Computed values

| Formula | Space group | Theory | Result |
|---|---|---|---|
| MnMoF₆ | R3̄ | WC | net moment 7.00 μB/formula unit |
| K₂Si₄O₉ | I4̄ | DFT (r2SCAN) | magnetic moment 0.00 μB per formula unit |